Computed values

Formula, Space group, Method, Result
Ta3Zr3VBi2, P-62m, r²SCAN+SOC, conventional cell volume (Z = 1) 187.1 Å³
Li₂SrNb₂O₇, "Cmcm, No. 63", PBEsol, unit cell volume 558.7 Å³; number of formula units Z 4; volume per atom 11.64 Å³
Na₂CdZrO₄, "I4̄, No. 82", PBEsol, volume of the unit cell 256.8 Å³; number of atoms in the cell 16
In₄AuCu, "I422, No. 97", r²SCAN+SOC, unit cell volume (Z = 2) 249.7 Å³